First-principles data

Pt6Pd2B [Fm-3m], Zn substituting for Pt, 1 in 24 by DFT-HSE06 (remark: doubtful: it includes the strain energy of another functional's geometry) → substitution energy -1.60 eV
InGa4P4As [Imm2, No. 44], Ge(Ga) (site 3 of 4), 1 in every 12 substituted by PET-OMat-S (machine-learned potential) → substitution energy 1.05 eV
RhPd2Cu5 [Fmmm, No. 69], Ru(Rh), 1 in every 4 substituted by MACE-MPA-0 (machine-learned potential) → substitution energy 0.99 eV
K2PbO3 [Cmc21, No. 36], Sc(Pb), 1 in every 6 substituted by r²SCAN+rVV10 → substitution energy -4.85 eV
Hf3Rh2PdGaAl2 [Cm, No. 8], Co(Rh), 1 in every 6 substituted by DFT-r2SCAN → substitution energy 1.24 eV
YAg5 [F-43m, No. 216], Zn(Ag) (6-fold site), 1 in every 20 substituted by DFT-PBEsol → substitution energy -0.40 eV
TiIr3O8 [R-3, No. 148], F(O) (next to 3 Ir), 1 in every 16 substituted by DFT-PBEsol → substitution energy 0.54 eV
AuCu3 [P63/mmc, No. 194], Ni(Cu), 1 in every 18 substituted by r²SCAN+rVV10 (remark: doubtful: it includes the strain energy of another functional's geometry) → substitution energy 0.17 eV
SrCa3Mg [Pm-3m], Zn substituting for Mg, 1 in 6 by DFT-HSE06 → substitution energy 0.00 eV
AlAs [P42/mnm, No. 136], Sn(As), 1 in every 16 substituted by PET-OMat-S (machine-learned potential) → substitution energy 2.01 eV
Sn3Ge5 [Cm], Sb substituting for Sn (site 3 of 3), 1 in 12 by PET-OMAD-S (machine-learned potential) → substitution energy 0.31 eV
Sc5Ir3 [P-1, No. 2], Hf(Sc) (site 2 of 3), 1 in every 20 substituted by DFT-HSE06 → substitution energy 0.21 eV
MgPtCu4 [F-43m, No. 216], Ag(Mg), 1 in every 4 substituted by DFT-r2SCAN → substitution energy 1.20 eV
Al4Hf2ZrC6 [R3m], Sn substituting for Al (site 3 of 4), 1 in 16 by rev-vdW-DF2 (remark: doubtful: it includes the strain energy of another functional's geometry) → substitution energy 2.62 eV
KNaLaNbO5 [P4/nmm, No. 129], Sn(Nb), 1 in every 4 substituted by DFT-r2SCAN → substitution energy 7.26 eV
Au9CuIn2 [P4/mmm], Pt substituting for Au (site 3 of 4), 1 in 18 by DFT-PBEsol (remark: doubtful) → substitution energy -0.36 eV
KNaTl2Br4 [P2/m, No. 10], In(Tl) (site 1 of 2), 1 in every 8 substituted by BLYP (remark: doubtful: it includes the strain energy of another functional's geometry) → substitution energy 0.26 eV
BaWO4 [C2/c], Ge substituting for O, 1 in 16 by vdW-DF-cx (remark: doubtful: it includes the strain energy of another functional's geometry) → substitution energy 7.18 eV
TaAu5 [Amm2, No. 38], Hf(Ta), 1 in every 6 substituted by DFT-r2SCAN → substitution energy -1.41 eV
HfSnPt2Se8 [P2/m, No. 10], Rh(Pt) (site 2 of 2), 1 in every 4 substituted by r²SCAN+rVV10 → substitution energy 0.00 eV
InBiTe2 [R3m, No. 160], Tl(In), 1 in every 7 substituted by DFT-PBEsol → substitution energy -0.24 eV
Ba5InAl5 [P-6m2, No. 187], Ga(Al) (4-fold site), 1 in every 15 substituted by MACE-MPA-0 (machine-learned potential) → substitution energy -0.26 eV
Pt2Ge [P31m, No. 157], W(Pt) (11-fold site), 1 in every 18 substituted by DFT-PBEsol → substitution energy 2.17 eV
NiAs-type PtSn [P63/mmc, No. 194], Y(Pt), 1 in every 16 substituted by DFT-r2SCAN (remark: doubtful) → substitution energy 1.39 eV
Zn3SeTe2 [Pmm2], Bi substituting for Te (site 2 of 3), 1 in 8 by SevenNet-0 (machine-learned potential) → substitution energy 1.21 eV
RbCuTe3 [C2/c], Zn substituting for Cu, 1 in 6 by DFT-r2SCAN → substitution energy -0.46 eV
Cu3AlTe4 [P-43m, No. 215], Sn(Al), 1 in every 4 substituted by MACE-MPA-0 (machine-learned potential) → substitution energy 1.11 eV
Cd5S3Te2 [Cm], Br substituting for Te, 1 in 6 by PET-OMat-S (machine-learned potential) → substitution energy -0.38 eV
chalcopyrite AgGaSe2 [I-42d, No. 122], Cd(Ga), 1 in every 10 substituted by DFT-r2SCAN → substitution energy 0.94 eV
HfWTi2C4 [R-3m, No. 166], P(C) (next to 3 Hf and 3 Ti), 1 in every 16 substituted by DFT-PBEsol → substitution energy 0.96 eV
Mg2CdHgSe4 [I-42m, No. 121], Bi(Se), 1 in every 16 substituted by PET-OMat-S (machine-learned potential) → substitution energy 2.59 eV
TaW2MoS8 [Cm, No. 8], As(S) (site 1 of 8), 1 in every 32 substituted by rVV10 (remark: doubtful: it relaxed to a cell whose proportions differ from the given one's by over 8%) → substitution energy 2.02 eV